Calculated properties

Compound	Symmetry	Theory	Shear modulus G [GPa]	E-modulus [GPa]
Ti2NiLa2Ca2N6	I4/mmm, no. 139	r2SCAN meta-GGA	47	127